Simulation summary

r²SCAN+D4 predicts that monoclinic bismuth disulfide (BiS₂) (No. 12) has a unit cell volume of 581.5 Å³, a number of atoms in the cell of 24 and a volume per atom of 24.23 Å³.

HSE12s predicts that hexagonal Ta₇NbN₈ (No. 187) has a unit-cell volume of 166.8 Å³, a number of atoms in the cell of 16 and a volume per atom of 10.42 Å³.

GAM predicts that tetragonal SrCuZnGa₂ (No. 119) has a volume of the conventional unit cell of 211.9 Å³, a number of atoms in the cell of 10 and a volume per atom of 21.19 Å³.

HSE06 predicts that Cu3Ga2Al (P4/mmm) has a volume of the unit cell (6 atoms) of 82.42 Å³ and a volume per atom of 13.74 Å³.

PBEsol gives orthorhombic Pb₅S₄Te (No. 71) a unit cell volume of 545.0 Å³ and a number of formula units Z of 2.

SCAN predicts that cubic Nb₃Au (No. 223) has a conventional cell volume (8 atoms) of 140.1 Å³ and a volume per atom of 17.51 Å³.

PBE+U predicts that hexagonal EuNb₆Cd₂Sn₄ (No. 191) has a conventional cell volume of 287.9 Å³ and a number of formula units Z of 1.

MACE-MPA-0+D3(BJ) (machine-learned potential) predicts that rhombohedral GaAlSb₂ (No. 160) has a volume of the conventional unit cell (hexagonal axes, 12 atoms) of 345.9 Å³ and a volume per atom of 28.82 Å³.

r²SCAN+rVV10+SOC gives tetragonal KCd₂AlS₄ (No. 121) a unit cell volume of 380.6 Å³ and a number of atoms in the cell of 16.

PBE predicts that La3Sn4 (Cmcm) has a conventional cell volume (28 atoms) of 880.6 Å³.

SevenNet-l3i5 (machine-learned potential) gives BaPbTi2O6 (Amm2) (remark: doubtful: it relaxed to a cell whose proportions differ from the given one's by over 8%) a cell volume of 282.5 Å³ and a number of atoms in the cell of 20.

r²SCAN+rVV10 gives rhombohedral RaB₂O₄ (No. 167) a cell volume V (hexagonal axes, 126 atoms) of 1870 Å³.

GFN1-xTB (tight binding) gives tetragonal InGaAlBP₄ (No. 82) a unit cell volume (16 atoms) of 320.3 Å³.

r²SCAN+U gives monoclinic ZrVO₄ (No. 13) a conventional cell volume (12 atoms) of 124.9 Å³ and a volume per atom of 10.41 Å³.

MACE-MPA-0 (machine-learned potential) gives monoclinic Pt₄GeSi (No. 12) (remark: doubtful) a volume of the unit cell of 194.4 Å³ and a number of atoms in the cell of 12.

MACE-MPA-0 (machine-learned potential) gives orthorhombic Pd₆AuAl₂ (No. 69) a volume of the conventional unit cell of 551.8 Å³ and a number of formula units Z of 4.